DFT results

| crystal | space group | theory | result |
|---|---|---|---|
| tetragonal ZrGa2Al | P4/mmm | r2SCAN | conventional cell volume 68.08 Å³; number of atoms in the cell 4 |
| tetragonal Na2Li4CdCl8 | I4/mmm | SevenNet-0+D3(BJ) (machine-learned potential) | cell volume V 587.0 Å³; number of formula units Z 2; volume per atom 19.57 Å³ |
| orthorhombic Y3PtZn3 | Imm2 | r2SCAN | cell volume V (Z = 2) 309.0 Å³; volume per atom 22.07 Å³ |
| monoclinic ZnCdGe2P2As2 | C2 | PET-OMAD-S (machine-learned potential) | unit cell volume (16 atoms) 355.6 Å³ |
| CrSiO4 | I41md | r2SCAN+U | conventional cell volume (Z = 4) 206.4 Å³ |
| anatase titanium dioxide | I41/amd | rigid-ion Morse (force field) | unit cell volume 137.0 Å³; number of atoms in the cell 12 |
| cubic ZrMn4Cu | F-43m | HSE06 | unit-cell volume (24 atoms) 300.4 Å³ |
| triclinic TlSO3F | P-1 | rev-vdW-DF2 | unit cell volume (Z = 2) 197.4 Å³ |
| tetragonal BaCa2ScO4F | I4/mcm | HSE06 | unit cell volume (Z = 4) 524.6 Å³ |
| monoclinic In6P2As3Sb | Cm | PET-MAD-S 1.6 (machine-learned potential) | cell volume 683.1 Å³; number of atoms in the cell 24; volume per atom 28.46 Å³ |
| orthorhombic cesium tribromide | Pnma | r2SCAN | unit cell volume 646.1 Å³; number of formula units Z 4 |
| GaAl3As4 | Cc | r2SCAN | unit cell volume 731.3 Å³; number of formula units Z 4 |
| hexagonal Ba5AgP3 | P63/mcm | r2SCAN | unit cell volume (Z = 2) 606.8 Å³ |
| orthorhombic magnesium germanium nitride | - | PBEsol | volume of the conventional unit cell 188.3 Å³; number of atoms in the cell 16 |
| tetragonal LuCo4B4 | P42/nmc | r2SCAN | unit cell volume 169.0 Å³; number of formula units Z 2 |
| IrS2 | Pnma | BEEF-vdW | unit cell volume (Z = 8) 415.0 Å³ |
| orthorhombic Li2PbGeSe2S2 | Fmm2 | LDA | cell volume V 669.1 Å³; number of formula units Z 4 |
| cubic CaCdNi4O8 | F-43m | CHGNet 0.3.0 (machine-learned potential) | unit cell volume (Z = 4) 657.0 Å³ |
| tetragonal MgAu2GeS4 | P-42c | r2SCAN | unit cell volume 472.6 Å³; number of formula units Z 2 |
| cinnabar-type mercury selenide | P3221 | PBEsol+D3(BJ) | cell volume (Z = 3) 142.9 Å³ |
| monoclinic BaLaS2 | C2/m | r2SCAN+SOC | unit cell volume (8 atoms) 229.7 Å³ |
| Hf4Zr2CoBi2 | Amm2 | HISS | cell volume V (18 atoms) 382.7 Å³ |
| rhombohedral CdMgGe2O6 | R3 | MACE-MPA-0 (machine-learned potential) | cell volume (hexagonal axes) 327.1 Å³; number of formula units Z 3 |
| tetragonal ScYAl2O6 | I-42m | SevenNet-0+D3(BJ) (machine-learned potential) | unit cell volume (Z = 2) 195.9 Å³ |